DFT results

- LaIr2B2(110) slab (Fddd): r²SCAN γ_surf 1.50 J m-2
- CuFeO(PO4) (Pnma): r2SCAN+U and HSE06 band center of the strongest IR absorption 967 1/cm, maximum IR mode intensity 1363 km/mol, total integrated IR intensity 7377 km/mol, largest ωLO among the polar modes 1177 1/cm
- NpP (neptunium phosphide) (P63/mmc): PET-OMat-S (machine-learned potential) (remark: doubtful: it relaxed to a cell whose proportions differ from the given one's by over 8%; without LO-TO splitting) highest phonon wavenumber at q = 0 (without LO–TO splitting) 247 1/cm
- LaHCl2 (R3m), sheet, 1 layer: rVV10 energy of cleavage 0.24 J m-2